Simulation summary

PBEsol predicts that CuAlSnSe4 (copper aluminum tin selenide) (I-4, No. 82) has a lowest optical phonon at the zone centre (negative if imaginary) of 64.45 cm⁻¹, a mean lattice thermal conductivity at 300 K of 3.874 W/(m K), a lattice thermal conductivity across the c axis at 300 K of 3.598 W/(m K), a lattice thermal conductivity along the c axis at 300 K of 4.428 W/(m K) and a mean lattice thermal conductivity at 300 K with a single isotope of each element of 3.941 W/(m K).